Computed values

| crystal | symmetry | system | theory | result |
|---|---|---|---|---|
| Tl₂MoI₂Cl₄ | C2/m | - | r²SCAN+U+rVV10 | electron effective mass 2.40 electron masses |
| MgRuO₄ | P2₁/c | calculated at 300 K | r²SCAN | frequency below which heat is carried in 100 nm grains (50%) 109 cm-1; frequency below which heat is carried in 100 nm grains (90%) 264 cm-1 |
| BaMnSe₂ | P2₁/c | calculated at 300 K | r²SCAN+rVV10 | cubic forces at classical thermal displacements percent of harmonic 22; four phonon percent of heat carrying phonons scattering 9; tunnelling percent of conductivity 9 |
| Mg₄Ni₂GaAl | P6̄m2 | - | r²SCAN | formation energy -0.2 eV per atom |